Simulation summary

## Ti₀.₅₃Zr₀.₄₇ metallic glass
DFT (r2SCAN) results
remark: a learned potential made the glass; some cells are partly ordered; not converged
thermopower at 300 K: 3.1 μV/K